Simulation summary

We ran LDA on a (110)-oriented TaCu₅ surface (P4/mmm, #123) (film 7.7 angstroms in thickness) (remark: doubtful: it includes the strain energy of another functional's geometry) and found that its surface energy is 2.48 J/m².

When the (11-22) surface of Ca₂SiO₃(CN₂) (P-62m, #189) is calculated with r2SCAN, the surface energy is 0.84 J/m².